Calculated properties

When Pt7ZnSi2 (space group I4/mmm) is calculated with PBEsol, the unit cell volume is 300.4 Å³ and the number of atoms in the cell is 20.
When NaBa3SrTa3O12 (space group R-3m) is calculated with r²SCAN+rVV10, the unit cell volume (hexagonal axes) is 831.4 Å³ and the number of atoms in the cell is 60.
When Fe5Ir (space group P4/mmm) is calculated with OFR2, the unit cell volume (Z = 1) is 70.76 Å³.
When famatinite-type Cu3AsSe4 is calculated with r²SCAN+rVV10, the unit cell volume is 337.4 Å³ and the number of formula units Z is 2.